Simulation summary

AuZn(110) deposited on ScB12(110)
functional: r2SCAN+rVV10
work of separation per unit area: 2.62 J/m2
d_min (film–substrate): 2.20 angstrom
work function of AuZn minus that of ScB12: 1.03 eV